Task: estimate the AMSET without the carriers' screening of phonons (r2SCAN's bands fitted to HSE06's, with spin-orbit coupling) result for MoBi$_6$O$_{12}$ in R$\bar{3}$ (temperature: 900, bands: hse06, carriers: electrons, doping: 19).
Answer: mobility of electrons at 900 K by AMSET 1 cm²/(V s), mobility of electrons at 900 K by AMSET along the second-best axis 1 cm²/(V s), share of polar phonons in the pure crystal's scattering of electrons at 900 K 99 %, rate at which polar phonons scatter electrons in the pure crystal at 900 K 749.4 per ps, mobility with 10¹⁹ electrons per cm³ at 900 K by AMSET 1 cm²/(V s) and conductivity with 10¹⁹ electrons per cm³ at 900 K by AMSET 2 S/cm